Task: estimate the r2SCAN result for the (021) surface of KEr(SO4)2 [P21/c] (ending in K (out of KS) over O, O, K, O, S (out of KS) and S).
Answer: γ_surf 0.46 J m⁻²